First-principles data

When α-bismuth triborate is calculated with r²SCAN, the F$_{vib}$ including zero-point energy at 50 K is 112 meV/atom, the F$_{vib}$ including zero-point energy at 100 K is 111 meV/atom, the F$_{vib}$ including zero-point energy at 200 K is 103 meV/atom, the F$_{vib}$ including zero-point energy at 298 K is 90 meV/atom, the F$_{vib}$ including zero-point energy at 600 K is 24 meV/atom and the F$_{vib}$ including zero-point energy at 1000 K is -112 meV/atom.